Calculations on the (010) surface of ScZr2Ni (Cmcm) with RPBE yield a RPBE molecular adsorption energy of N₂ of -2.93 eV.